Calculated properties

Calculations on HfZr2Zn3 (P4/mmm) with DFT (PBEsol) yield a conventional cell volume of 105.9 Å³ and a number of formula units Z of 1.
With r2SCAN meta-GGA, we obtain for HfCuGeAs (P4/nmm) a conventional cell volume of 130.5 Å³ and a number of formula units Z of 2.
Calculations on Mn$_2$Au$_4$Ag$_3$ (C2/m) with DFT (PBEsol) yield a conventional cell volume of 291.8 Å³ and a number of atoms in the cell of 18.
With HSE06+D3, we obtain for Be4Br6ICl (P1) a conventional cell volume of 354.1 Å³ and a number of formula units Z of 1.
With r2SCAN meta-GGA, we obtain for Be$_2$BP$_2$ (P2/m) a conventional cell volume (Z = 2) of 132.7 Å³ and a volume per atom of 13.27 Å³.
With r2SCAN+D3(BJ), we obtain for CdI$_2$ (C2/m) a conventional cell volume (Z = 4) of 434.4 Å³.
Calculations on KSn2PCl6 (P4/mmm) with PET-OMAD-S (machine-learned potential) yield a conventional cell volume of 296.9 Å³ and a number of atoms in the cell of 10.
Calculations on SiN (Pnnm) with DFT-LDA yield a conventional cell volume of 97.67 Å³ and a number of formula units Z of 4.
Calculations on Nd$_5$GaGe$_2$O$_{13}$ (P2$_1$/m) with r2SCAN meta-GGA yield a conventional cell volume of 594.3 Å³ and a number of atoms in the cell of 42.
Calculations on Ta$_2$W$_4$Mo (R-3m) with DFT (PBEsol) yield a conventional cell volume (hexagonal axes, Z = 3) of 338.6 Å³.
With DFT-LDA, we obtain for trigonal Te (P3121) a conventional cell volume (3 atoms) of 94.04 Å³.
Calculations on Hf$_2$OsTe$_2$ (R-3m) with r2SCAN meta-GGA yield a conventional cell volume (hexagonal axes, Z = 3) of 394.5 Å³ and a volume per atom of 26.30 Å³.
With DFT-LDA, we obtain for Sn2SiC (P3m1) a conventional cell volume of 81.09 Å³ and a number of atoms in the cell of 4.
With DFT-LDA, we obtain for AgBiPI (R3m) a conventional cell volume (hexagonal axes) of 303.5 Å³ and a number of atoms in the cell of 12.
With rVV10, we obtain for HfTeH$_2$ (R-3m) a conventional cell volume (hexagonal axes, Z = 6) of 360.6 Å³.
Calculations on SrK$_2$SiS$_3$Se (P1) with HSE06 hybrid DFT yield a conventional cell volume (8 atoms) of 217.8 Å³ and a volume per atom of 27.22 Å³.